HSE06 gives the N_i defect in Ca4GeN4 in P2_1/c, monoclinic (remark: further charges may be stable) an acceptor level (0/1-) above E_v of 1.73 eV and an acceptor level (0/1-) below E_c of 0.72 eV.
PET-OMat-S (machine-learned potential) gives BaAgSn in P4/nmm, tetragonal an enthalpy of formation of -0.46 eV/atom.
r2SCAN gives Rh3Al5 in Cmmm, orthorhombic an unscreened free-electron (Drude) plasma energy of 4.81 eV, a smallest eigenvalue of the unscreened plasma frequency tensor of 4.01 eV, a lowest plasmon energy of 19.52 eV, a solar absorptance α_s (opaque) of 46 %, a luminous transmittance of a 10 nm thick film of 31 % and a width of the hyperbolic region of 0.00 eV.
r2SCAN gives Sr2AuO2Cl in R-3m an effective mass of electrons in the (001) plane of 0.48 m₀ and an electron m* (∥ c) of 19 m₀.